## SrCa<sub>2</sub>Te<sub>3</sub> (P-3m1)
DFT-PBEsol results
remark: without LO-TO splitting
highest-frequency Γ mode without LO–TO splitting: 216 1/cm